We ran r2SCAN, against HSE06's band edges on the point defect H_i in ordered Ba0.75Sr2.25BiIBr2 in No. 12 and found that its defect's donor level, below the conduction-band bottom is 1.37 eV, its defect's deepest level, from the nearer band edge is 0.61 eV, its defect's acceptor level, above the valence-band top is 0.61 eV and its formation energy of interstitial H⁺ at the valence-band top is 0.89 eV.